Computed values

Formula	Symmetry	Method	Result
ordered Cd0.6Hg0.4S0.4Te0.6	No. 44	PET-MAD-S 1.6+D3(BJ) (machine-learned potential)	volume of the conventional unit cell 609.9 Å³; number of atoms in the cell 20; volume per atom 30.49 Å³
Cu5 Ga6	No. 71	DFT-r2SCAN	volume of the conventional unit cell 309.3 Å³; number of formula units Z 2
Ti2V4C5	P2/m	DFT-r2SCAN	volume of the conventional unit cell (11 atoms) 109.9 Å³
Ag1 Nb3 O9 Zn1	No. 9	DFT-r2SCAN	volume of the conventional unit cell (56 atoms) 692.2 Å³
K1 La1 O2	No. 194	SevenNet-0 (machine-learned potential)	volume of the conventional unit cell (8 atoms) 178.3 Å³
C16H8F2N2S2	No. 14	rVV10	volume of the conventional unit cell (60 atoms) 669.0 Å³
B8 Ni1	No. 12	DFT-r2SCAN	volume of the conventional unit cell 1067 Å³; number of formula units Z 16; volume per atom 7.410 Å³
Ga8Ti7WO28	P1	DFT-HSE06	volume of the conventional unit cell 558.8 Å³; number of atoms in the cell 44